Calculated properties

[an optimally tuned hybrid (PBE-based)] Zn7O6S (P63): tuned share of exact exchange at short range = 33.9 %, spread of the Wannier function that it's tuned on = 1.86 Å²
[an optimally tuned hybrid (PBE-based)] orthorhombic AgInSeS (I2_12_12_1, orthorhombic): tuned share of exact exchange at short range = 30.4 %, spread of the Wannier function that it's tuned on = 2.47 Å²
[an optimally tuned hybrid (PBE-based)] wurtz-stannite Cu2CdSiSe4: tuned share of exact exchange at short range = 26.6 %, spread of the Wannier function that it's tuned on = 4.30 Å²
[an optimally tuned hybrid (PBE-based)] rhombohedral Sc3GaO6 (R-3, rhombohedral): tuned share of exact exchange at short range = 25.1 %, spread of the Wannier function that it's tuned on = 2.89 Å²
[an optimally tuned hybrid (PBE-based)] orthorhombic IrAlSi (Aea2, orthorhombic): tuned share of exact exchange at short range = 11.0 %, spread of the Wannier function that it's tuned on = 1.73 Å²
[an optimally tuned hybrid (PBE-based)] zinc-blende GeSi (F-43m): tuned share of exact exchange at short range = 22.3 %, spread of the Wannier function that it's tuned on = 4.33 Å²